At the r²SCAN level, Rb2TeS2 [Cmc21] (+3% biaxial strain in the (001) plane) shows a maximum distance from Rb to its first-shell neighbors of 4.101 angstrom and a strain perpendicular to the (001) plane of -1.433 %.